Task: estimate the r2SCAN+rVV10 result for LaC3O (P-3m1).
Answer: cell volume V (10 atoms) 125.5 Å³